* CdSnSb2 (I-42d): r2SCAN magnetic moment 0.00 μB/formula unit
* barium manganese oxide BaMnO2 (No. 122): r²SCAN+rVV10 magnetic moment 0.00 μB/formula unit
* PbGeO3 (R-3): HSE06 magnetic moment 0.00 μB/formula unit
* wurtzite-derived N3PZn2: HSEsol total spin moment 0.00 μB per formula unit
* intermetallic Hf2Ta5Ag (No. 123): r2SCAN M_tot 0.00 μB per formula unit
* magnesium nickel oxide Mg2NiO3 (No. 12): r2SCAN magnetic moment 0.00 μB per formula unit
* Fe2K3O18ScSe6 (No. 162): r2SCAN net moment per formula unit 0.00 μB
* CsCl-type thallium(I) iodide: r²SCAN+rVV10 M_tot 0.00 μB per formula unit